Computed values

crystal; space group; theory; shear modulus G [GPa]; Young's modulus E [GPa]; Poisson ratio (ν); crystal density [g/cm³]; B [GPa]; universal anisotropy index (5G_V/G_R + K_V/K_R − 6)
monoclinic Sc6As5P; C2/m, monoclinic; DFT (r2SCAN); 62.1; 153; 0.23; 4.62; 93.4; 0.35